Calculated properties

crystal	space group	theory	result
ordered Al$_{0.25}$In$_{0.75}$As	#215	vdW-DF-C09	volume of the unit cell (8 atoms) 218.4 Å³
CuIn2Bi2	I4mm	PBE+D3(BJ)	volume of the unit cell (10 atoms) 246.7 Å³
MgGaAlSe$_{2}$TeS	#1	PET-MAD-S 1.6 (machine-learned potential)	volume of the unit cell 184.9 Å³; number of atoms in the cell 7
TaGeP	#129	DFT (PBEsol)	volume of the unit cell (Z = 2) 93.59 Å³
B$_{2}$NP	#164	DFT-LDA	volume of the unit cell (4 atoms) 30.03 Å³; volume per atom 7.507 Å³
Sc$_{4}$CoAs	#125	r2SCAN meta-GGA	volume of the unit cell 239.5 Å³; number of atoms in the cell 12
SnO2	P6222	r2SCAN meta-GGA	volume of the unit cell (Z = 3) 204.6 Å³
RuGa2	Fddd	DFT (PBEsol)	volume of the unit cell 332.7 Å³; number of atoms in the cell 24
Li$_{2}$CaSiO$_{4}$	#121	r2SCAN meta-GGA	volume of the unit cell (16 atoms) 163.7 Å³
NbMoSi$_{4}$	#67	optB88-vdW	volume of the unit cell (Z = 4) 349.6 Å³
AuSnSb	#216	AM05	volume of the unit cell 304.0 Å³; number of formula units Z 4
Zn2SSe	R3m	DFT (PBEsol)	volume of the unit cell (hexagonal axes) 249.5 Å³; number of formula units Z 3
L10 AgPd	#123	EAM (force field)	volume of the unit cell (Z = 1) 31.39 Å³; volume per atom 15.70 Å³
CuTa$_{3}$O$_{8}$	#2	r2SCAN meta-GGA	volume of the unit cell 326.9 Å³; number of atoms in the cell 24; volume per atom 13.62 Å³
AlSi$_{3}$C$_{3}$N	#156	HSE06 hybrid DFT	volume of the unit cell (Z = 1) 82.56 Å³
AlB$_{2}$N$_{2}$P	#156	DFT (PBEsol)	volume of the unit cell (Z = 1) 56.33 Å³